Computed values

tin diselenide (Fd-3m, No. 227), at a temperature of 300 K by r2SCAN+rVV10 => cutoff frequency for 50% of the phonon heat transport 33 cm-1, cutoff frequency for 90% of the phonon heat transport 118 cm-1
SrIr3B2 (P6/mmm, No. 191) by r2SCAN => C_abs/V of a small sphere in water (400–700 nm) 13 μm²/μm³, C_abs/V of a small sphere in water (700–1350 nm) 7.0 μm²/μm³
Ag2ZnSnTe3Se (Cm, No. 8) by Boltzmann equation in r2SCAN+rVV10 => fractional contribution of intermode tunnelling to κph at T = 300 K from the phonon Boltzmann equation in r2SCAN 10.07 %, mode-averaged phonon linewidth normalized by frequency at 300 K in r2SCAN with van der Waals corrections 5.7 %
chalcopyrite beryllium silicon nitride, +0.75% equibiaxial strain in (100) by HSE06 => calculated lowest direct bandgap 4.899 eV